Computed values

According to r2SCAN+DMFT at 600 K with J = 0.2 eV, Sr$_2$Mo$_2$O$_7$ in R3m, no. 160 (j: 0.2, double counting: following, bands: r2scan, kelvin: 600) has a smaller of the magnetic-ion shares of the valence and conduction band edge states in DMFT, taken as 0 when no gap exists or a wide band sets it of 0.00 %.
At the r2SCAN+rVV10 level, AuGe$_5$Te$_4$ in Cm, no. 8 shows a ρλ along the worst axis of 39.1 ×10⁻¹⁶ Ω m².
According to r2SCAN+rVV10, CsYZnTe$_3$ in Cmcm, no. 63 has a formation energy from the elements of -1.3 eV per atom.
According to r2SCAN meta-GGA, cubic Pd6VHf in Fm-3m, No. 225 has a net magnetic moment μ of 0.2 Bohr magnetons per atom.